First-principles data

Q: What does DFT-r2SCAN give for K$_2$Se$_8$Ti$_5$ [P2/m]?
A: The unit cell volume (15 atoms) is 333.0 Å³.

Task: estimate the DFT-HSE06 result for O$_5$SSn [P4$_1$22].
Answer: unit cell volume 358.7 Å³, number of atoms in the cell 28 and volume per atom 12.81 Å³

Task: estimate the PET-OMAD-S (machine-learned potential) result for In6NP4As [P3m1].
Answer: unit cell volume 289.5 Å³ and number of atoms in the cell 12

Task: estimate the DFT-r2SCAN result for Cu2ZnTiSe4 [I-4].
Answer: unit cell volume 351.4 Å³ and number of formula units Z 2

Q: What does DFT-r2SCAN give for Al$_3$As$_5$MgSi [C222$_1$]?
A: The unit cell volume is 922.4 Å³ and the number of atoms in the cell is 40.

Task: estimate the HISS result for BC$_3$Hf$_3$ [P4/mmm].
Answer: unit cell volume 82.39 Å³ and number of atoms in the cell 7

Task: estimate the HSE03 result for FeLaMnPb$_2$ [I$\bar{4}$m2] (remark: not the ground state).
Answer: unit cell volume 254.7 Å³ and number of atoms in the cell 10

Task: estimate the DFT-r2SCAN result for N$_3$Na [C2/m].
Answer: unit cell volume 110.1 Å³ and number of formula units Z 2

Task: estimate the DFT-r2SCAN result for CdO$_6$SnTe [P312].
Answer: unit cell volume (9 atoms) 116.2 Å³

Task: estimate the SG4 result for Hg$_7$S$_2$Se$_2$Te$_3$ [R3m].
Answer: unit cell volume (hexagonal axes, 42 atoms) 1272 Å³

Task: estimate the DFT-PBE result for Al$_2$As$_4$In$_3$Sb [R3m].
Answer: unit cell volume (hexagonal axes, 30 atoms) 850.8 Å³

Q: What does DFT-r2SCAN give for CGaMn$_2$ MAX phase [P6$_3$/mmc]?
A: The unit cell volume is 90.64 Å³ and the number of atoms in the cell is 8.